Zn5(CN2)4(OH)F in Imm2 by r²SCAN+rVV10 => conventional cell volume (40 atoms) 509.6 Å³
PtAuSn6 in R-3 by DFT-PBEsol => unit cell volume (hexagonal axes, Z = 3) 586.7 Å³, volume per atom 24.45 Å³
LaNbSe4 in P-1 by r²SCAN+rVV10 => volume of the unit cell 626.2 Å³, number of atoms in the cell 24, volume per atom 26.09 Å³
TiAlSi in Cmcm by DFT-r2SCAN => unit cell volume 178.1 Å³, number of formula units Z 4
BaMn2As2O8 in R-3 by PBE+U => cell volume V (hexagonal axes) 558.1 Å³, number of atoms in the cell 39
SiGe in R3m by DFT-PBE => cell volume (hexagonal axes, 42 atoms) 944.9 Å³
InGaPSb in Pmm2 by DFT (LDA) => unit-cell volume 104.9 Å³, number of formula units Z 1
demicheleite-(I) (BiSI) in Pnma by DFT-PBEsol => unit cell volume 358.7 Å³, number of atoms in the cell 12
Ge2Si in P-3m1 by PET-MAD-S 1.6 (machine-learned potential) => cell volume V 131.3 Å³, number of formula units Z 2, volume per atom 21.89 Å³
C4Cl4S3 in P-1 by r²SCAN+D3(BJ) => volume of the unit cell (22 atoms) 456.0 Å³
rock-salt CrN by PET-OMATPES (a learned potential that was trained on r²SCAN), at its own relaxed structure and not DFT's => unit cell volume (8 atoms) 73.36 Å³
ScAlMoO6 in Pbcn by r²SCAN+U => unit cell volume 376.2 Å³, number of atoms in the cell 36